DFT results

Within DFT-r2SCAN, Pa2CrSi2 [Amm2, No. 38] is found to have a total magnetic moment of 0.00 μB per formula unit. GdFe4Si4 [P4/nmm, No. 129] was studied in DFT-r2SCAN, where its total magnetic moment equals 9.01 μB per formula unit. Ta3BC2 [Cmcm, No. 63] was studied in DFT-r2SCAN, where its total magnetic moment equals 0.00 μB per formula unit. TiFe2AlO6 [P4/mmm, No. 123] was studied in DFT-PBEsol (remark: doubtful; another spin order may be lower), where its total magnetic moment equals 3.97 μB per formula unit. Within DFT-r2SCAN, Pt2MnAl [I4/mmm, No. 139] is found to have a total magnetic moment of 4.4 μB per formula unit. Within r2SCAN+rVV10, NaInAl2Se4 [I422, No. 97] is found to have a total magnetic moment of 0.00 μB per formula unit. Ba6Ca [R-3m, No. 166] was studied in DFT-r2SCAN, where its total magnetic moment equals 0.00 μB per formula unit. Within BLYP, MnFePtNi5 [Pmm2, No. 25] (remark: another spin order may be lower) is found to have a total magnetic moment of 9.45 μB per formula unit. quadruple perovskite SrCu3Sn4O12 was studied in r2SCANh (remark: the magnetic order is undecided), where its total magnetic moment equals 3.0 μB per formula unit. HfZrS2 [P-6m2, No. 187] was studied in DFT-r2SCAN, where its total magnetic moment equals 0.00 μB per formula unit. Within DFT-r2SCAN, Rb2ZrTe2Se [Cmc21] is found to have a total magnetic moment of 0.00 μB per formula unit. β-USi2 [P6/mmm] was studied in PBEsol+SOC (remark: other calculations of this phase find no net moment), where its total magnetic moment equals 1.03 μB per formula unit. Mn3FeHg2Al2 [Fmmm, No. 69] was studied in DFT-r2SCAN (remark: another spin order may be lower), where its total magnetic moment equals 13.62 μB per formula unit. Within DFT-HSE06, CsSnBr2F [Cm] is found to have a total magnetic moment of 0.00 μB per formula unit. Within DFT-r2SCAN, Ir4Co [R-3m, No. 166] is found to have a total magnetic moment of 2.08 μB per formula unit. Within DFT-r2SCAN, C14 Laves phase ScRe2 is found to have a total magnetic moment of 0.00 μB per formula unit. Ca16CeZr15O48 [P-1, No. 2] was studied in r2SCAN0, where its total magnetic moment equals 0.00 μB per formula unit. RuNi5Cu2 [P-6m2, No. 187] was studied in GAM (remark: another spin order may be lower), where its total magnetic moment equals 3.88 μB per formula unit. SmFeO3 (samarium orthoferrite) [Pnma, No. 62] was studied in DFT-r2SCAN (remark: doubtful: the cells may differ in a second way, such as a distortion that only some of them made, so their differences needn't come from the stated change; other calculations of this phase find no net moment), where its total magnetic moment equals 9.99 μB per formula unit. Within DFT-r2SCAN, PbZrO3 (lead zirconate) [Amm2, No. 38] is found to have a total magnetic moment of 0.00 μB per formula unit. S2N2 [P21/c] was studied in rev-vdW-DF2, where its total magnetic moment equals 0.00 μB per formula unit. FeInF5 [Cmcm, No. 63] was studied in DFT-r2SCAN, where its total magnetic moment equals 0.00 μB per formula unit. Within r2SCAN+rVV10, Hg4InGa7O16 [R-3m, No. 166] is found to have a total magnetic moment of 0.00 μB per formula unit. Within DFT-r2SCAN, Hf12Re5Os4Ag5 [Cmmm, No. 65] is found to have a total magnetic moment of 0.00 μB per formula unit. Within DFT-r2SCAN, EuYIn [P63/mmc, No. 194] is found to have a total magnetic moment of 7.18 μB per formula unit. Hf(BH4)2F2 [I-4, No. 82] was studied in r2SCAN+rVV10, where its total magnetic moment equals 0.00 μB per formula unit. Within DFT-PBE, Na2MgSn [P63/mmc, No. 194] is found to have a total magnetic moment of 0.00 μB per formula unit. NaTa3N4 [P-3m1, No. 164] was studied in DFT-PBE, where its total magnetic moment equals 0.00 μB per formula unit. Cs2AgVSe4 [Ibam, No. 72] was studied in r2SCAN+rVV10, where its total magnetic moment equals 0.00 μB per formula unit. Within r2SCAN+rVV10, FeW3 [Fm-3m, No. 225] (remark: another spin order may be lower) is found to have a total magnetic moment of 2.10 μB per formula unit. Within sX-LDA, cubic perovskite TlNiF3 [Pm-3m, No. 221] (remark: not the ground state) is found to have a total magnetic moment of 2.0 μB per formula unit. Li4V3SbO8 [C2/m] was studied in DFT-r2SCAN (remark: another spin order may be lower), where its total magnetic moment equals 2.00 μB per formula unit.